HSE06 run on Ruddlesden–Popper Sr3V2O7 in I4/mmm finished: computed band gap Eg = 1.9 eV
HSE12 run on K2S3 in Cmc2_1, +0.8% uniaxial strain along [100] finished: computed band gap Eg = 2.8 eV
HSE06+D3 run on Li2PbGeO4 in I-42m finished: computed band gap Eg = 3.9 eV
OFR2 run on Ni2Pd8Ga in C2/m, spins ferromagnetic finished: computed band gap Eg = 0.0 eV
HSE06 run on RbAuF6 in R-3, +1% biaxial strain in the (0001) plane, other dimensions held finished: computed band gap Eg = 4.6 eV
HSE06 run on La3YO8 in Cm, on the lattice of YLu3O8 finished: computed band gap Eg = 5.2 eV
HSE06 run on SrCr2O4 in P2_1/m finished: computed band gap Eg = 4.0 eV
AM05 run on Ca2AgBiS4 in P2/m finished: computed band gap Eg = 1.0 eV
HSE06 run on Y2GeS in R-3m finished: computed band gap Eg = 0.0 eV
HISS+SOC run on Sc3Pd2Al4 in P-6 finished: computed band gap Eg = 0.0 eV
GGA-PBEsol run on Ag2Au2Sn in P3m1 finished: computed band gap Eg = 0.0 eV
GGA-PBEsol run on ScTi3P2 in I4mm finished: computed band gap Eg = 0.0 eV
revM06 run on CaSiTeO6 in P-6c2, +3% uniaxial strain along [0001] finished: computed band gap Eg = 7.5 eV
HSE06 run on HfRhAs in F-43m, on the lattice of TiRhAs finished: computed band gap Eg = 1.8 eV
HSE06 run on SnSe2 in I-42d finished: computed band gap Eg = 2.0 eV; vs expt.: SnSe2 (phase not stated): band gap 1.0 eV (single crystal, indirect)
r²SCAN run on Mg3ZnIn in C2/m finished: computed band gap Eg = 0.0 eV